DFT results

Q: What does HSE06+D3(BJ) give for trigonal HfSSe in P3m1?
A: The unit cell volume is 269.3 Å³, the number of atoms in the cell is 12 and the volume per atom is 22.44 Å³.

Task: estimate the PET-OMat-S (machine-learned potential) result for tetragonal NiCoSi4 in P4/mmm.
Answer: unit cell volume 77.64 Å³ and number of atoms in the cell 6

Q: What does TM give for tetragonal NbYSe4 in I4_1/a?
A: The unit cell volume is 622.6 Å³ and the number of formula units Z is 4.

Task: estimate the MACE-MPA-0 (machine-learned potential) result for tetragonal AlSn2MgCa in I-4m2.
Answer: unit cell volume 264.9 Å³ and number of formula units Z 2

Q: What does PET-MAD-S 1.6 (machine-learned potential) give for trigonal NbSiC2 in P3m1?
A: The unit cell volume (4 atoms) is 49.59 Å³ and the volume per atom is 12.40 Å³.

Q: What does EAM (force field) give for triclinic Al5Cu2 in P-1 (remark: doubtful)?
A: The unit cell volume is 96.30 Å³ and the number of formula units Z is 1.

Q: What does r2SCAN+rVV10 give for lithium tungsten oxide-IV?
A: The unit cell volume (28 atoms) is 276.1 Å³.

Task: estimate the DFT (r2SCAN) result for cubic AlAgPtNi in F-43m.
Answer: unit cell volume (Z = 4) 227.1 Å³ and volume per atom 14.19 Å³

Q: What does PET-OMat-S (machine-learned potential) give for orthorhombic Sr2GeS4 in Fddd?
A: The unit cell volume (Z = 8) is 1594 Å³.

Task: estimate the DFT (LDA) result for HfFe4Cu in F-43m.
Answer: unit cell volume (24 atoms) 284.8 Å³

Task: estimate the WC result for tetragonal GaAlAu2S4 in I-4.
Answer: unit cell volume (16 atoms) 336.5 Å³ and volume per atom 21.03 Å³

Task: estimate the DFT (r2SCAN) result for tetragonal FeLi2F6 in P4_2/mnm.
Answer: unit cell volume 187.7 Å³ and number of atoms in the cell 18

Task: estimate the DFT (LDA) result for monoclinic Be2Ge2PSbAs2 in C2.
Answer: unit cell volume 315.4 Å³ and number of atoms in the cell 16

Task: estimate the rev-vdW-DF2 result for rhombohedral Bi2SI in R-3m.
Answer: unit cell volume (hexagonal axes, 24 atoms) 799.2 Å³

Task: estimate the r2SCAN+rVV10 result for monoclinic GeI2Br2 in C2/c.
Answer: unit cell volume 761.6 Å³ and number of atoms in the cell 20

Q: What does DFT (r2SCAN) give for monoclinic Sn3Ge4 in C2/m?
A: The unit cell volume (28 atoms) is 781.5 Å³.

Task: estimate the MACE-MPA-0 (machine-learned potential) result for trigonal Al3ScO6 in P-3m1.
Answer: unit cell volume 99.69 Å³, number of formula units Z 1 and volume per atom 9.969 Å³

Task: estimate the HSEsol result for tetragonal PtMg in P4/mmm.
Answer: unit cell volume 30.23 Å³ and number of formula units Z 1

Q: What does DFT (r2SCAN) give for beta-BaHfP2O8?
A: The unit cell volume (Z = 1) is 180.4 Å³.

Q: What does rigid-ion Morse (force field) give for rhombohedral magnesia (MgO) in R-3m?
A: The unit cell volume (hexagonal axes) is 461.0 Å³ and the number of atoms in the cell is 48.

Task: estimate the DFT-PBE result for trigonal Mg2BaSb2 in P-3m1.
Answer: unit cell volume 164.3 Å³, number of formula units Z 1 and volume per atom 32.86 Å³

Task: estimate the PET-OMat-S (machine-learned potential) result for tetragonal RhIrW2 in P4/mmm.
Answer: unit cell volume (Z = 1) 60.25 Å³ and volume per atom 15.06 Å³

Q: What does DFT (LDA) give for orthorhombic InBPSb in Pmm2?
A: The unit cell volume is 83.04 Å³ and the number of formula units Z is 1.

Task: estimate the CHGNet 0.3.0 (machine-learned potential) result for tetragonal CrWO6 in P4/nmm.
Answer: unit cell volume 243.1 Å³ and number of atoms in the cell 16

Q: What does rev-vdW-DF2 give for orthorhombic CFC-13 (CClF3) in Cmc2_1 (remark: doubtful: two programs disagree under rev-vdW-DF2)?
A: The unit cell volume is 311.5 Å³ and the number of atoms in the cell is 20.

Task: estimate the DFT-PBE result for PdNiTe4 in C2/m.
Answer: unit cell volume 289.7 Å³ and number of formula units Z 2

Q: What does DFT (r2SCAN) give for trigonal Bi2BaO6 in P-31m?
A: The unit cell volume is 157.6 Å³ and the number of formula units Z is 1.

Q: What does LAK give for BaNi3Cu2 in P6/mmm?
A: The unit cell volume is 98.11 Å³, the number of atoms in the cell is 6 and the volume per atom is 16.35 Å³.

Task: estimate the LAK result for cubic perovskite caesium cadmium chloride.
Answer: unit cell volume (Z = 1) 148.5 Å³

Q: What does hybrid DFT (HSE06) give for wurtzite-stannite MnCu2GeS4?
A: The unit cell volume (Z = 2) is 312.2 Å³ and the volume per atom is 19.51 Å³.

Q: What does rVV10 give for Sn2ZrS4Se2 in C2/m?
A: The unit cell volume (18 atoms) is 448.5 Å³.

Q: What does DFT (r2SCAN) give for tetragonal Ni15Ti4Sb in P4/mmm?
A: The unit cell volume (Z = 1) is 232.6 Å³.